First-principles data

DFT (r2SCAN) run on PdSnSe (Pca21) finished: volume = 21 Å³/atom
DFT (r2SCAN) run on orthorhombic Sc5Al2Bi2 (Cmce, orthorhombic) finished: volume = 24 Å³/atom
DFT (r2SCAN) run on CuAuSe3S (P21/m) finished: volume = 22 Å³/atom
r2SCAN+SOC run on orthorhombic ScPdSi (Pnma, orthorhombic) finished: volume = 17 Å³/atom